First-principles data

ordered Zn$_{0.5}$Hg$_{0.5}$S (space group Pmn2$_{1}$), -1.5% (001) biaxial strain by r2SCAN => lowest optical phonon at the zone centre (negative if imaginary) 16.42 cm⁻¹
alpha-Cu$_{3}$(AsO$_{4}$)$_{2}$ (space group P2$_{1}$/c), neutral arsenic vacancy, arsenic-rich environment by r2SCAN => formation energy 7.6 eV
VWBC (space group Pmm2), 2 + 2 superlattice by r2SCAN => density 10.31 g/cm³, mean distance to the nearest neighbour 2.025 Å, lattice constant a 2.886 Å, lattice constant b 11.76 Å, lattice constant c 4.891 Å, mean distance from C to its 6 nearest neighbours 2.144 Å
alpha-WB (space group I41/amd), +4.5% uniaxial strain along [100] by r2SCAN => lattice constant c 16.69 Å, density 15.30 g/cm³, mean distance to the nearest neighbour 2.122 Å, shortest distance from W to its first shell of neighbours 2.322 Å, longest distance from W to its first shell of neighbours 2.449 Å, mean transverse strain -1.249 %; vs lab value: unstrained WB (tetragonal, I41/amd): density 16 g/cm³ (X-ray density); unstrained WB (α, MoB type, I41/amd): a = 3.115, c = 16.93 Å